DFT results

When Sr4IrO6 (R-3c) is calculated with r2SCAN meta-GGA, the vibrational contribution to the entropy at 50 K is 20 J/(mol K), the vibrational contribution to the entropy at 100 K is 76 J/(mol K), the vibrational contribution to the entropy at 200 K is 185 J/(mol K), the vibrational contribution to the entropy at 298 K is 271 J/(mol K), the vibrational contribution to the entropy at 600 K is 447 J/(mol K) and the vibrational contribution to the entropy at 1000 K is 582 J/(mol K).